Calculated properties

trigonal Al2AsP (P3m1) by PBE+D3 -> unit-cell volume 87.53 Å³, number of formula units Z 1, volume per atom 21.88 Å³
monoclinic SbP2O6F (C2/c) by DFT-r2SCAN -> cell volume V 614.8 Å³, number of formula units Z 4
rhombohedral Sb (R-3m) by MS2 -> volume of the unit cell (hexagonal axes) 179.6 Å³, number of atoms in the cell 6
monoclinic Ga2SrO4 (P2_1/c) by DFT-PBEsol -> cell volume (56 atoms) 797.4 Å³
orthorhombic InSr4Si3 (Pmm2) by DFT-r2SCAN -> unit cell volume 239.4 Å³, number of atoms in the cell 8, volume per atom 29.92 Å³
CsAuSe3 (C2/c) by DFT-PBE -> unit-cell volume 698.0 Å³, number of atoms in the cell 20
tetragonal Zn2NaCsAs2 (P4mm) by DFT-PBEsol -> unit cell volume 152.9 Å³, number of formula units Z 1, volume per atom 25.48 Å³
A15 GaMo3 by LAK -> unit-cell volume 125.9 Å³, number of formula units Z 2
HfW3 (P4/mmm) by DFT-PBEsol -> cell volume 66.15 Å³, number of atoms in the cell 4, volume per atom 16.54 Å³
tausonite (TiSrO3) by PET-MAD-S 1.6 (machine-learned potential) -> unit-cell volume (5 atoms) 59.59 Å³
rhombohedral Zn4CdO5 (R3m) by DFT-PBEsol -> unit cell volume (hexagonal axes) 375.9 Å³, number of formula units Z 3
cubic Ca2C (Fm-3m) by DFT (LDA) -> volume of the unit cell 232.4 Å³, number of atoms in the cell 12, volume per atom 19.37 Å³
triclinic C9H11NS3 (P1) by r²SCAN+rVV10 -> cell volume (Z = 1) 262.4 Å³
monoclinic KRb2I3Br6 (C2/m) by DFT-HSE06 -> cell volume V 943.8 Å³, number of formula units Z 2, volume per atom 39.33 Å³
cubic HfCoF6 (Fm-3m) by DFT-r2SCAN (remark: doubtful) -> unit-cell volume (Z = 4) 517.3 Å³
monoclinic Cd3Cs2Te4 (P2/c) by r²SCAN+rVV10 -> unit cell volume 683.1 Å³, number of formula units Z 2
tetragonal Au2CuAsSe4 (I-4) by r²SCAN+rVV10 -> cell volume (Z = 2) 379.0 Å³, volume per atom 23.69 Å³
trigonal SnLiCsF6 (P312) by DFT (LDA) -> unit cell volume 151.6 Å³, number of formula units Z 1
ZrHf2TaN4 (P2/m) by DFT-r2SCAN -> unit cell volume (Z = 1) 91.52 Å³
NaTl-type ZnLi by optB88-vdW -> unit cell volume 227.3 Å³, number of formula units Z 8
ZrCl4 (P2/c) by optB86b-vdW -> volume of the unit cell 273.1 Å³, number of formula units Z 2
Pd2ZnAl (Fm-3m) by DFT-r2SCAN -> unit cell volume (Z = 4) 224.8 Å³
trigonal Zn2Hg2S3Se (P3m1) by Stillinger-Weber (force field) -> unit cell volume (8 atoms) 186.1 Å³
orthorhombic In6LaBa (Pmm2) by DFT-r2SCAN -> volume of the conventional unit cell (Z = 1) 235.0 Å³, volume per atom 29.38 Å³